formula & symmetry & theory & remark & magnetic moment [μB per formula unit] \\
\hline
SnCsI3 & P63/mmc, #194 & r2SCAN+rVV10 & - & 0.00 \\
BiInO3 & Pnma & r2SCAN & - & 0.00 \\
Bi2TlAu2 & P4/nmm, #129 & r2SCAN+rVV10 & - & 0.00 \\
Ba2GaGe & P21/m & r2SCAN & - & 0.00 \\
Cs2RbCr3Se6 & Cm & r2SCAN & another spin order may be lower & 9.0 \\
RuGa2OS2 & Pbcm, #57 & r2SCAN+rVV10 & - & 0.00 \\
B2 TiCo & - & LDA & - & 0.00 \\
FeInO3 & Pm-3m, #221 & r2SCAN & another spin order may be lower & 3.49 \\
Fe3LaCa2O8 & Pmc21, #26 & r2SCAN+U & - & 0.00 \\
YMnFeSi2 & I-4m2 & MS0 & other calculations of this phase find no net moment & 2.76 \\
CsPO2F2 & Pnma, #62 & r2SCAN & - & 0.00 \\
W3Eu2O12 & C2/c, #15 & LDA & - & 12.00 \\
LiSrF3 & R-3c & r2SCAN0 & - & 0.00 \\
MnCoPtNi & Pmmm & PBEsol & doubtful; another spin order may be lower & 4.79 \\
MoBaS4 & I41/a, #88 & vdW-DF3-opt2 & - & 0.00 \\
Mn3Sn & P63/mmc & HSE12s & other calculations of this phase find no net moment & 11.46 \\